DFT results

- Mn2InGe (space group #107): DFT (r2SCAN) N(E) within ~0.2 eV of EF 0.455 states/eV per atom, Fermi velocity averaged over the Fermi surface 6.318 10⁵ m/s, spin polarization near the Fermi level -10.58 %, maximum spin magnetic moment on a single atom 3.757 μ_B
- Ag2ZnGa8 (space group C2/m): DFT (r2SCAN) ε″ (interband, 0.5 eV) 134, ε″ (interband, 0.75 eV) 93, ε″ (interband, 1 eV) 69, ε″ (interband, 1.25 eV) 50, ε″ (interband, 1.5 eV) 42, ε″ (interband, 2 eV) 29
- AuBr (space group #138): r²SCAN+rVV10 rms displacement of Au along c at 298 K 0.167 angstrom, u_rms,⊥c(Au, 298 K) 0.143 angstrom, rms displacement of Br along c at 298 K 0.152 angstrom, u_rms,⊥c(Br, 298 K) 0.170 angstrom
- Fr2NaTiF6 (space group C2/m): r²SCAN+U magnitude of the spin contribution to the titanium magnetic moment in the presence of SOC 0.72 μ_B, total spin magnetization with SOC 1.00 μB per formula unit